Computed values

## Ba1 Na1 O1 Ra1 in Cmm2
r2SCAN+rVV10 results
unit cell volume (16 atoms): 737.6 Å³

## CuGa2RhS5 in Pm
r2SCAN+rVV10 results
conventional cell volume (72 atoms): 1363 Å³
volume per atom: 18.93 Å³

## Mn1 Ni1 O2 in R-3m
r2SCAN+U results
unit-cell volume (hexagonal axes): 119.6 Å³
number of formula units Z: 3

## Hf1 Nb1 Pd1 Ti1 in Cmm2
DFT (PBEsol) results
unit cell volume: 137.4 Å³
number of formula units Z: 2

## β-cristobalite-type GeO2 in I-42d
DFT (r2SCAN) results
unit-cell volume (Z = 4): 192.7 Å³

## Rh1 Sr1 Zn1 in Pnma
r2SCAN+D3(BJ)-ATM results
cell volume V: 249.3 Å³
number of atoms in the cell: 12

## Ag1 Pd2 Sb1 in Fm-3m
rVV10 results
volume of the unit cell (Z = 4): 287.3 Å³

## PdCu4Al5 in P4/mmm
DFT (r2SCAN) results
unit-cell volume: 132.1 Å³
number of atoms in the cell: 10